DFT results

* Ba3Mo2O18P4 [No. 2]: r²SCAN+U electrons per atom (filled shells, Ba 5p) 6.0, band centre from the valence band top (filled shells, Ba 5p) -11.22 eV, electrons per atom (filled shells, Mo 4d) 3.5, band centre from the valence band top (filled shells, Mo 4d) -4.65 eV, electrons per atom (filled shells, P 3p) 1.0, band centre from the valence band top (filled shells, P 3p) -5.78 eV
* Sb2S3 [No. 2], fluorine at the sulfur position (F(S)), site 2i at 0.06 0.09 0.38, in the growth that favours it most: r²SCAN+rVV10 with HSE06 band edges formation energy with Fermi level at valence band top (charge +1) -0.47 eV, formation energy with Fermi level at valence band top (charge 0) 0.94 eV, formation energy with Fermi level at valence band top (charge -1) 2.54 eV
* chalcopyrite SnBeP2: r²SCAN with spin–orbit coupling valence split off energy 0.097 eV, valence spin splitting 0.00 meV, conduction spin splitting 0.00 meV
* LiNbO3-type NiPbO3: hybrid DFT (HSE06) calculated band gap 1.20 eV
* CrTi5 [No. 65]: DFT (r2SCAN) lowest optical phonon at the zone centre (negative if imaginary) -30.58 cm⁻¹
* V3TiC2P2 [No. 156], neutral vacancy on the vanadium sublattice (v(V)) (site 2 of 3), 32-atom cell: hybrid DFT (HSE06) density of states within about 0.4 eV of the Fermi level 0.293 states/eV per atom
* pseudowollastonite-type BaGeO3, vacancy on the oxygen sublattice (V(O)), site 8f at 0.22 0.41 0.39: r²SCAN with HSE06 band edges (remark: further charges may be stable) zero phonon line (electron capture at charge +1) 3.39 eV, relaxation energy (electron capture at charge +1) 1.26 eV, mean phonon energy (electron capture at charge +1) 58 meV, lower bound on the Huang Rhys factor (electron capture at charge +1) 22.0, classical barrier to nonradiative capture (electron capture at charge +1) 0.89 eV, emission peak if radiative (electron capture at charge +1) 2.12 eV
* AlCuTeS [No. 9], interstitial hydrogen (H(i)): r²SCAN with HSE06 band edges unpaired electrons (charge +1) 0.00, unpaired electrons (charge 0) 1, unpaired electrons (charge -1) 0.00
* GaLaSrO4 [No. 107], fluorine at the oxygen position (F(O)), site 2a at 0 0 0.81: hybrid DFT (HSE06) (remark: further charges may be stable) transition level above valence band (+1/0) 4.77 eV, transition level below conduction band (+1/0) 0.01 eV
* a-B2O3 deposited on single-layer WSe2: dielectric-dependent PBE0 (remark: a learned potential made the glass; this method failed its lab check) calculated insulator gap 10.383 eV
* HfSi2O6 [No. 15]: HSE06, on the structure from r²SCAN electronic permittivity in HSE06 2.83
* BaCaMnF7 [P21/c]: r²SCAN+U energy above hull 35 meV/atom, density 4.25 g/cm³
* MnN2S2 [P-3m1]: r²SCAN+rVV10 energy of formation -0.52 eV/atom
* TiSi2 (001) (Cmcm) on MoSe2 (0001) (P63/mmc): r²SCAN+rVV10 shortest distance across 2.70 Å, interface dipole 0.15 eV
* non-crystalline Ti3Ca2: DFT (r2SCAN) (remark: a learned potential made the glass; the alloy has partly unmixed) Kubo-Greenwood resistivity at 300 K 198 μΩ cm
* RhBiLa2O6 [No. 14]: DFT (r2SCAN) bulk modulus 158 GPa
* AsOF [No. 9]: r²SCAN+rVV10 shifted to the HSE06 gap onset of direct absorption at 1 per μm 5.57 eV, calculated onset above band gap 0.05 eV, onset of direct absorption at 10 per μm 5.82 eV, direct absorption at 589 nm 0.00 per μm, efficiency of an ideal solar cell 0.5 μm thick by direct absorption 0.0 %
* ZnBaPF [No. 129]: DFT (r2SCAN) highest polar longitudinal frequency 366 cm-1
* AgNbP2O8 [No. 12], fluorine at the oxygen position (F(O)), site 4i at 0.24 0 0.11, in the growth that favours it most: r²SCAN with HSE06 band edges (remark: further charges may be stable) formation energy with Fermi level at valence band top (charge -1) 4.41 eV
* Sn4AlSb5 [No. 160]: r²SCAN+rVV10 shifted to the HSE06 gap calculated onset above band gap 0.68 eV, onset of direct absorption at 10 per μm 1.45 eV, direct absorption at 589 nm 21 per μm, efficiency of an ideal solar cell 0.5 μm thick by direct absorption 9.4 %
* Ag (111)/TiAl-terminated Ti3AlC (111) interface: r²SCAN+rVV10 work of separation 2.96 J/m², work of adhesion (at most twice the metal's surface energy) 2.48 J/m², contact angle 0 degrees, spacing 2.40 Å
* Zn–Ga–Sn–O glass (31.2 at.% Zn, 9 at.% Ga, 5 at.% Sn and 54.8 at.% O): DFT (r2SCAN) (remark: a learned potential made the glass) static dielectric constant 13.645
* CaH2P2O7 [No. 15], interstitial calcium (Ca(i)): r²SCAN with HSE06 band edges (remark: further charges may be stable) transition level above valence band (+2/0) 4.85 eV, transition level below conduction band (+2/0) 2.85 eV
* TiLi2N2 [No. 164]: DFT-PBEsol volume 8.7 Å³/atom
* Re2Zr [No. 194]: DFT (r2SCAN) unscreened plasma energy of free electrons 4.14 eV, least unscreened plasma energy over polarisations 4.02 eV, plasmonic quality −ε1/ε2 at 633 nm 0.14, sunlight absorbed by an opaque piece 38 %, daylight through a 10 nm film 15 %, mean interband ε2 from 800 to 2500 nm 44
* Rh3Mn2Sb [No. 164], -1.5% biaxial strain in the (0001) plane: PBEsol+DMFT largest lasting moment of a d shell in the paramagnet 3.921 μB, largest instantaneous moment of a d shell 4.021 μB
* Zr2NaAsTe2 [No. 166]: MACE-MPA-0 (machine-learned potential) energy of formation -1.05 eV/atom
* PdCaBr5 [No. 15]: DFT (r2SCAN) mean distance from the Br site to its first shell of neighbours 2.613 Å
* Ba2Cd(BO3)2 [C2/m], at 600 K: DFT (r2SCAN) median free path (heat carriers) 8.4 nm, median speed (heat carriers) 2.3 km/s, median lifetime (heat carriers) 2.7 ps
* ScAuSrS3 [No. 11], at 600 K: DFT (r2SCAN) (remark: metallic, and in good metals electrons carry most of the heat; the lattice part leaves out scattering by electrons, so may be too high) lattice thermal conductivity 1.1 W/(m K), isotopically pure lattice thermal conductivity 1.1 W/(m K), lattice thermal conductivity in 100 nm grains 0.98 W/(m K), lattice thermal diffusivity 0.57 mm²/s, isochoric heat capacity 1.85 MJ/(m³ K), heat capacity weighted anharmonic linewidth percent of frequency 5.7
* LaYO3 (100) (Pnma) grown on Pb2ZrTiO6 (100) (I4mm) [perovskite (110)]: r²SCAN+rVV10 with HSE06 band edges valence offset (film less substrate) -0.75 eV
* Ga4Au3CuY2 [No. 115]: DFT (r2SCAN) resistivity times mean free path along worst axis 15.7 ×10⁻¹⁶ Ω m²